DFT results

According to r²SCAN, La2Mg4RuIr in Amm2, no. 38 has a Vzz at the Ru nucleus of 12.4 ×10²¹ V/m², a Ru quadrupolar asymmetry parameter ηQ of 0.34, an unsigned quadrupole coupling constant (QCC) of Ru of 138 MHz and a highest-frequency Ru NQR line of 40.6 MHz.
According to r²SCAN, YPdIn5 in P4/mmm, no. 123 has a Vzz at the Y nucleus of -0.98 ×10²¹ V/m², an Y quadrupolar asymmetry parameter ηQ of 0.00, a Vzz at the Pd nucleus of -0.53 ×10²¹ V/m², a Pd quadrupolar asymmetry parameter ηQ of 0.00, an unsigned quadrupole coupling constant (QCC) of Pd of 8.52 MHz and a highest-frequency Pd NQR line of 2.56 MHz.
According to r²SCAN, CeRu3Si2 in P6/mmm, no. 191 has a Vzz at the Ru nucleus of 8.78 ×10²¹ V/m², a Ru quadrupolar asymmetry parameter ηQ of 0.22, an unsigned quadrupole coupling constant (QCC) of Ru of 97.6 MHz, a highest-frequency Ru NQR line of 29.0 MHz, a Vzz at the Si nucleus of -2.20 ×10²¹ V/m² and a Si quadrupolar asymmetry parameter ηQ of 0.00.
According to r2SCAN+U+rVV10, CoPdCl4 in C2/c, no. 15 has a Vzz at the Co nucleus of 8.42 ×10²¹ V/m², a Co quadrupolar asymmetry parameter ηQ of 0.35, an unsigned quadrupole coupling constant (QCC) of Co of 85.5 MHz and a highest-frequency Co NQR line of 18.1 MHz.
At the r2SCAN+rVV10 level, RbTl2YI6 in R3, no. 146 shows a Vzz at the Rb nucleus of 1.78 ×10²¹ V/m², a Rb quadrupolar asymmetry parameter ηQ of 0.00, an unsigned quadrupole coupling constant (QCC) of Rb of 5.76 MHz, a highest-frequency Rb NQR line of 2.88 MHz, a Vzz at the Y nucleus of -0.36 ×10²¹ V/m² and an Y quadrupolar asymmetry parameter ηQ of 0.00.
According to r²SCAN, BaMg3Ga2 in C2/m, no. 12 has a Vzz at the Ba nucleus of 3.55 ×10²¹ V/m², a Ba quadrupolar asymmetry parameter ηQ of 0.80, an unsigned quadrupole coupling constant (QCC) of Ba of 20.3 MHz and a highest-frequency Ba NQR line of 11.2 MHz.
At the r²SCAN level, HgZnS2 in P-4m2, no. 115 shows a Vzz at the Zn nucleus of 1.77 ×10²¹ V/m², a Zn quadrupolar asymmetry parameter ηQ of 0.00, an unsigned quadrupole coupling constant (QCC) of Zn of 5.22 MHz, a highest-frequency Zn NQR line of 1.56 MHz, a Vzz at the S nucleus of -1.16 ×10²¹ V/m² and a S quadrupolar asymmetry parameter ηQ of 0.60.
According to r²SCAN, Li2SrBe4O6 in P4/ncc, no. 130 has a Vzz at the Li nucleus of -0.175 ×10²¹ V/m², a Li quadrupolar asymmetry parameter ηQ of 0.77, an unsigned quadrupole coupling constant (QCC) of Li of 0.170 MHz, a highest-frequency Li NQR line of 0.093 MHz, a Vzz at the Sr nucleus of -0.89 ×10²¹ V/m² and a Sr quadrupolar asymmetry parameter ηQ of 0.00.
At the r2SCAN+rVV10 level, CH3LaO7S in P43 shows a Vzz at the S nucleus of -0.55 ×10²¹ V/m², a S quadrupolar asymmetry parameter ηQ of 1, an unsigned quadrupole coupling constant (QCC) of S of 0.917 MHz and a highest-frequency S NQR line of 0.530 MHz.
At the r²SCAN level, K2Ti2S5 in C2/c shows a Vzz at the K nucleus of 1.35 ×10²¹ V/m², a K quadrupolar asymmetry parameter ηQ of 0.67, an unsigned quadrupole coupling constant (QCC) of K of 1.96 MHz, a highest-frequency K NQR line of 1.05 MHz, a Vzz at the Ti nucleus of 2.17 ×10²¹ V/m² and a Ti quadrupolar asymmetry parameter ηQ of 0.25.
According to r2SCAN+U, K2VBr2F4 in Fmmm, no. 69 has a Vzz at the K nucleus of -1.61 ×10²¹ V/m², a K quadrupolar asymmetry parameter ηQ of 0.02, an unsigned quadrupole coupling constant (QCC) of K of 2.35 MHz, a highest-frequency K NQR line of 1.18 MHz, a Vzz at the V nucleus of -9.98 ×10²¹ V/m² and a V quadrupolar asymmetry parameter ηQ of 0.14.
At the r2SCAN+U level, RbNiRhF6 in P312, no. 149 shows a Vzz at the Rb nucleus of -7.10 ×10²¹ V/m², a Rb quadrupolar asymmetry parameter ηQ of 0.00, an unsigned quadrupole coupling constant (QCC) of Rb of 22.9 MHz, a highest-frequency Rb NQR line of 11.5 MHz, a Vzz at the Ni nucleus of 0.62 ×10²¹ V/m² and a Ni quadrupolar asymmetry parameter ηQ of 0.00.
According to r²SCAN, Mo2CrFe3 in R-3m, no. 166 has a Vzz at the Mo nucleus of 0.82 ×10²¹ V/m², a Mo quadrupolar asymmetry parameter ηQ of 0.00, an unsigned quadrupole coupling constant (QCC) of Mo of 0.435 MHz, a highest-frequency Mo NQR line of 0.130 MHz, a Vzz at the Cr nucleus of -0.83 ×10²¹ V/m² and a Cr quadrupolar asymmetry parameter ηQ of 0.00.
At the r²SCAN level, Pd5Ag2Au4 in P-1, no. 2 shows a Vzz at the Ag nucleus of -0.93 ×10²¹ V/m² and an Ag quadrupolar asymmetry parameter ηQ of 0.97.
According to r2SCAN+U, AgNi(CO3)2 in C2/c, no. 15 has a Vzz at the C nucleus of 2.81 ×10²¹ V/m² and a C quadrupolar asymmetry parameter ηQ of 0.07.
At the r2SCAN+rVV10 level, Ba7SbS5 in Cmcm, no. 63 shows a Vzz at the Sb nucleus of -13.5 ×10²¹ V/m², a Sb quadrupolar asymmetry parameter ηQ of 0.41, an unsigned quadrupole coupling constant (QCC) of Sb of 178 MHz and a highest-frequency Sb NQR line of 51.7 MHz.
According to r²SCAN, EuHf(SO4)3 in R3c, no. 161 has a Vzz at the Eu nucleus of 11.8 ×10²¹ V/m², a Eu quadrupolar asymmetry parameter ηQ of 0.00, an unsigned quadrupole coupling constant (QCC) of Eu of 258 MHz, a highest-frequency Eu NQR line of 77.3 MHz, a Vzz at the Hf nucleus of -2.70 ×10²¹ V/m² and a Hf quadrupolar asymmetry parameter ηQ of 0.00.
According to r²SCAN, SrAg2Ge2 in I4/mmm has a Vzz at the Ge nucleus of 2.88 ×10²¹ V/m², a Ge quadrupolar asymmetry parameter ηQ of 0.00, an unsigned quadrupole coupling constant (QCC) of Ge of 13.6 MHz and a highest-frequency Ge NQR line of 2.27 MHz.
According to r²SCAN, YMnIrSi2 in I-4m2 has a Vzz at the Si nucleus of -1.26 ×10²¹ V/m².
At the r²SCAN level, V2RhPt3 in Pmm2 shows a Vzz at the Rh nucleus of -5.30 ×10²¹ V/m² and a Rh quadrupolar asymmetry parameter ηQ of 0.73.
At the r2SCAN+rVV10 level, TlInGeSe3 in P2_1/m, no. 11 shows a Vzz at the Tl nucleus of -8.79 ×10²¹ V/m², a Tl quadrupolar asymmetry parameter ηQ of 0.40, a Vzz at the In nucleus of 1.55 ×10²¹ V/m², an In quadrupolar asymmetry parameter ηQ of 0.04, an unsigned quadrupole coupling constant (QCC) of In of 29.0 MHz and a highest-frequency In NQR line of 4.83 MHz.
At the r2SCAN+U level, Na2Co(CO3)(SO4) in P2_1, no. 4 shows a Vzz at the S nucleus of -1.09 ×10²¹ V/m², a S quadrupolar asymmetry parameter ηQ of 0.15, an unsigned quadrupole coupling constant (QCC) of S of 1.82 MHz and a highest-frequency S NQR line of 0.915 MHz.
At the r²SCAN level, ScMg2Sb in P4/mmm, no. 123 shows a Vzz at the Sc nucleus of -1.89 ×10²¹ V/m², a Sc quadrupolar asymmetry parameter ηQ of 0.13, an unsigned quadrupole coupling constant (QCC) of Sc of 10.0 MHz, a highest-frequency Sc NQR line of 2.15 MHz, a Vzz at the Mg nucleus of -1.68 ×10²¹ V/m² and a Mg quadrupolar asymmetry parameter ηQ of 0.42.
At the r²SCAN level, MgCdO2 in R-3m, no. 166 shows a Vzz at the Mg nucleus of 0.56 ×10²¹ V/m², a Mg quadrupolar asymmetry parameter ηQ of 0.00, an unsigned quadrupole coupling constant (QCC) of Mg of 2.69 MHz, a highest-frequency Mg NQR line of 0.808 MHz, a Vzz at the Cd nucleus of -4.52 ×10²¹ V/m² and a Cd quadrupolar asymmetry parameter ηQ of 0.00.